Simulation summary

CuCaSb in No. 194 by r²SCAN -> unit-cell volume (Z = 2) 140.2 Å³
SnZrBi₂S₆ in No. 11 by r2SCAN+rVV10 -> unit-cell volume (80 atoms) 2021 Å³, volume per atom 25.26 Å³
ZnCaOSe in No. 36 by r²SCAN -> unit-cell volume 304.0 Å³, number of formula units Z 4
YPo in No. 166 by TM -> unit-cell volume (hexagonal axes) 185.6 Å³, number of formula units Z 3
Ni₆BPb₂ in No. 189 by r²SCAN -> unit-cell volume (Z = 1) 118.7 Å³, volume per atom 13.19 Å³
Hg2CdTe2S in Cmc21 by SCAN -> unit-cell volume (24 atoms) 746.2 Å³
Zn₃Sr₄Ge in No. 25 by r²SCAN -> unit-cell volume 246.9 Å³, number of formula units Z 1
NbZr₁₁Cs₂Te₈ in No. 51 by r²SCAN -> unit-cell volume (44 atoms) 1348 Å³, volume per atom 30.64 Å³
Al₂NiHf₆ in No. 189 by r²SCAN -> unit-cell volume 175.2 Å³, number of formula units Z 1, volume per atom 19.47 Å³
InBa₃ in No. 176 by r²SCAN -> unit-cell volume 388.2 Å³, number of atoms in the cell 8
RaMoF6 in R-3m by r²SCAN -> unit-cell volume (hexagonal axes) 377.4 Å³, number of atoms in the cell 24
Al₂ScYN₄ in No. 166 by PET-OMAD-S+D3(BJ) (machine-learned potential) -> unit-cell volume (hexagonal axes) 245.4 Å³, number of atoms in the cell 24
YAg in Pm-3m by PET-OMAD-S (machine-learned potential) -> unit-cell volume (2 atoms) 45.92 Å³
Dy₂Ba₃P₄S₁₆ in No. 60 by r²SCAN -> unit-cell volume 2533 Å³, number of atoms in the cell 100
VNiSrBaO₆ in No. 216 by TM -> unit-cell volume 467.5 Å³, number of atoms in the cell 40, volume per atom 11.69 Å³
AlScGaN3 in P3m1 by PBE -> unit-cell volume 59.58 Å³, number of atoms in the cell 6